First-principles data

We ran GGA-PBEsol on In3Al2P2Sb3 (R3m) and found that its unit cell volume (hexagonal axes) is 859.9 Å³, its number of formula units Z is 3 and its volume per atom is 28.66 Å³.
When PbV6O11 (C2/m) is calculated with r²SCAN+U, the unit cell volume (Z = 4) is 774.0 Å³.
When wurtzite MgTe is calculated with GGA-PBEsol (remark: doubtful), the unit cell volume (Z = 2) is 133.6 Å³.
We ran TPSS on breithauptite (NiSb) (P63/mmc) and found that its unit cell volume (Z = 2) is 68.22 Å³ and its volume per atom is 17.06 Å³.
When NaLi2Te3 (P-62m) is calculated with GGA-PBEsol, the unit cell volume (12 atoms) is 326.1 Å³.
We ran MS2 on CsCl-type YAu and found that its unit cell volume (Z = 1) is 45.50 Å³ and its volume per atom is 22.75 Å³.
We ran AM05 on TaNb (Cmme) and found that its unit cell volume is 141.2 Å³, its number of formula units Z is 4 and its volume per atom is 17.65 Å³.
We ran r²SCAN on HfPt3Al (C2/m) and found that its unit cell volume (Z = 4) is 327.2 Å³.
When D019 WIr3 is calculated with DFT-LDA, the unit cell volume is 112.0 Å³ and the number of atoms in the cell is 8.
We ran GGA-PBEsol on CsAuZnSe2 (Cmme) and found that its unit cell volume is 559.6 Å³, its number of formula units Z is 4 and its volume per atom is 27.98 Å³.
We ran r²SCAN on TlLaO3 (Pnma) and found that its unit cell volume (Z = 4) is 304.0 Å³.
We ran r²SCAN on K2PdH2 (I4/mmm) and found that its unit cell volume is 206.4 Å³, its number of atoms in the cell is 10 and its volume per atom is 20.64 Å³.